Calculated properties

r2SCAN meta-GGA run on Hf5Ge3Si [P63/mcm, No. 193] finished: cell volume = 326.3 Å³, number of formula units Z = 2, volume per atom = 18.13 Å³
r2SCAN+rVV10 run on La3HgO [Pm-3m] finished: cell volume = 127.3 Å³, number of atoms in the cell = 5